Calculated properties

At the AM05 level, rocksalt HfN shows a unit cell volume (Z = 4) of 90.87 Å³.
According to r²SCAN, scotlandite (PbSO3) has a unit cell volume (10 atoms) of 147.3 Å³.
According to SevenNet-0 (machine-learned potential), NaIO2Cl2 [No. 63] has a unit cell volume of 562.9 Å³, a number of atoms in the cell of 24 and a volume per atom of 23.45 Å³.
At the r²SCAN level, RbTlZn3O4 [No. 5] shows a unit cell volume (36 atoms) of 562.3 Å³.